DFT results

* CoPdAu2In [P3m1], +1% uniaxial strain along [0001]: r2SCAN meta-GGA DOS near EF (about ±0.4 eV) 0.467 states/eV per atom, largest on-site spin moment 2.134 μB, strain energy 0.711 meV/atom, longitudinal stress in uniaxial tension (+) or compression (−) 0.946 GPa
* SnGa2La5 [I4/mcm]: HSE06 hybrid DFT DOS near EF (about ±0.4 eV) 0.759 states/eV per atom
* Cu3PtNiSc3 [P-62c]: r2SCAN meta-GGA DOS near EF (about ±0.4 eV) 0.674 states/eV per atom, formation energy referenced to the P-62m phases of Sc3Ni2Cu3 and Sc3Pt2Cu3 10.20 meV/atom
* Zn4Pd3NiAs4 [P-43m]: HSEsol DOS near EF (about ±0.4 eV) 0.253 states/eV per atom